Simulation summary

| Crystal | Space group | Functional | Result |
|---|---|---|---|
| Ca4YScS6 | C2/m | PBEsol | Debye temperature ΘD from the average sound velocity 473.6 K |
| VRu | Imma | PET-OMat-S (machine-learned potential) | Debye temperature ΘD from the average sound velocity 458.4 K |
| Mo4W3Ta | Pmmm | HSE06 | Debye temperature ΘD from the average sound velocity 422.4 K |
| CaSrO4 | C2/m | PBEsol | Debye temperature ΘD from the average sound velocity 412.2 K; mh* (harmonic average over directions) 1.275 m0 |